DFT results

At the DFT-r2SCAN level, orthorhombic Fe2TiSi [Cmcm, no. 63] shows a volume of the conventional unit cell of 181.0 Å³, a number of atoms in the cell of 16 and a volume per atom of 11.31 Å³. According to DFT-PBE, Os2ReS4Cl3 [Cm] has a unit cell volume (Z = 4) of 1294 Å³ and a volume per atom of 32.34 Å³. At the EAM (force field) level, hexagonal FePd5 [P-62m, no. 189] shows a cell volume (6 atoms) of 85.92 Å³. According to SevenNet-0 (machine-learned potential), trigonal HfTi3Ga2N2 [P3m1, no. 156] has a volume of the conventional unit cell (8 atoms) of 111.1 Å³.